Calculated properties

WMoS2Te2 in P3m1, no. 156 / rev-vdW-DF2 / unit cell volume: 128.9 Å³ / number of formula units Z: 1